First-principles data

According to HSE06, triclinic C14H10F6N2 in P-1, no. 2 has a calculated min. direct gap of 4.08 eV and a calculated Eg (with SOC) of 4.08 eV. According to r2SCAN+U+rVV10, trigonal MnInPuCl6 in P-31c, no. 163 has a calculated min. direct gap of 1.11 eV and a calculated Eg (with SOC) of 0.96 eV. At the HSE06 level, triclinic TiCl3 in P-1, no. 2 shows a calculated min. direct gap of 2.66 eV. At the HSE06 level, monoclinic CaEuBr4 in P2/m, no. 10 shows a calculated min. direct gap of 3.34 eV.